r2SCAN predicts that CdBeS$_2$ (space group P$\bar{4}$m2, no. 115) (at 600 K) has a frequency at 50% cumulative lattice thermal conductivity for 100 nm grains of 82 1/cm and a frequency at 90% cumulative lattice thermal conductivity for 100 nm grains of 234 1/cm.